{"compound": "NaAu3S2", "space_group": "Cccm", "method": "r2SCAN+rVV10", "volume of the conventional unit cell [Å³]": 592.3, "number of formula units Z": 4}
{"compound": "AgBO2", "space_group": "C2/c", "method": "MACE-MPA-0+D3(BJ) (machine-learned potential)", "volume of the conventional unit cell [Å³]": 199.0, "number of formula units Z": 4, "volume per atom [Å³]": 12.43}
{"compound": "MnFeSi5", "space_group": "Imma", "method": "DFT (r2SCAN)", "volume of the conventional unit cell [Å³]": 731.4, "number of atoms in the cell": 56}
{"compound": "Ca2GaSbSe5", "space_group": "Cmc21", "method": "r2SCAN+rVV10", "volume of the conventional unit cell [Å³]": 896.4, "number of formula units Z": 4}
{"compound": "Ti2NbMoN2", "space_group": "Imm2", "method": "DFT (r2SCAN)", "volume of the conventional unit cell (Z = 2) [Å³]": 153.0}
{"compound": "AuCu2PSe4", "space_group": "I-42m", "method": "vdW-DF-cx", "volume of the conventional unit cell [Å³]": 350.4, "number of atoms in the cell": 16}
{"compound": "MnPd6As", "space_group": "P4/mmm", "method": "DFT (r2SCAN)", "volume of the conventional unit cell [Å³]": 119.8, "number of atoms in the cell": 8}
{"compound": "Cs2S3O6", "space_group": "C2/c", "method": "r2SCAN+rVV10", "volume of the conventional unit cell (Z = 4) [Å³]": 852.3, "volume per atom [Å³]": 19.37}
{"compound": "L12 SnPt3", "space_group": "Pm-3m", "method": "DFT (LDA)", "volume of the conventional unit cell [Å³]": 63.02, "number of atoms in the cell": 4}
{"compound": "Mg3SbP", "space_group": "P4/nmm", "method": "r2SCAN+rVV10", "volume of the conventional unit cell (Z = 2) [Å³]": 233.7}
{"compound": "Mn5SbCo2O12", "space_group": "C2/m", "method": "PBE+U", "volume of the conventional unit cell [Å³]": 417.6, "number of formula units Z": 2, "volume per atom [Å³]": 10.44}
{"compound": "CoZn2Ge", "space_group": "P63/mmc", "method": "MACE-MPA-0 (machine-learned potential)", "volume of the conventional unit cell (8 atoms) [Å³]": 112.6}
{"compound": "In2GaAlP3As", "space_group": "Cm", "method": "hybrid DFT (HSE06)", "volume of the conventional unit cell [Å³]": 377.0, "number of formula units Z": 2}
{"compound": "FeNi3", "space_group": "Fm-3m", "method": "DFT (LDA)", "volume of the conventional unit cell (Z = 4) [Å³]": 165.1}
{"compound": "ZrSn3O8", "space_group": "Cm", "method": "DFT (r2SCAN)", "volume of the conventional unit cell [Å³]": 342.4, "number of formula units Z": 2, "volume per atom [Å³]": 14.26}
{"compound": "SrCu2SnSb2", "space_group": "P-3m1", "method": "MS-PBEl", "volume of the conventional unit cell (6 atoms) [Å³]": 148.3}